First-principles data

r²SCAN+rVV10 shifted to the HSE06 gap run on (NH4)2PO3F (Pna21) finished: refractive index at long wavelengths = 1.48, electronic permittivity = 2.19, refractive index at 589 nm = 1.49, birefringence at long wavelengths = 0.025, birefringence at 589 nm = 0.026, Abbe number = 83